{"compound": "Ti5MnIr6", "space_group": "Immm", "method": "r²SCAN", "states at Fermi level with spin-orbit coupling [per eV per atom]": 0.57, "cohesive energy with spin-orbit coupling [eV/atom]": 6.29}
{"compound": "CoNi3Pt4", "space_group": "I4/mmm", "method": "r²SCAN", "states at Fermi level with spin-orbit coupling [per eV per atom]": 0.98, "cohesive energy with spin-orbit coupling [eV/atom]": 4.99}